First-principles data

Crystal & Symmetry & Case & Theory & Remark & Seebeck coefficient (1e+18 cm⁻³ doping, 900 K) [uV/K] & Seebeck coefficient (1e+19 cm⁻³ doping, 900 K) [uV/K] & Seebeck coefficient (1e+20 cm⁻³ doping, 900 K) [uV/K] & Seebeck coefficient (1e+21 cm⁻³ doping, 900 K) [uV/K] \\
\hline
YAs$_3$O$_9$ & Cc, monoclinic & free holes & HSE06 + spin-orbit coupling & The holes are so heavy that they may hop rather than move in bands, which the calculation assumes & 800 & 601 & 403 & 204 \\